DFT results

| Formula | Space group | Theory | Cell volume (hexagonal axes, Z = 3) [Å³] |
|---|---|---|---|
| alpha-germanium telluride | R3m | DFT-LDA | 156.3 |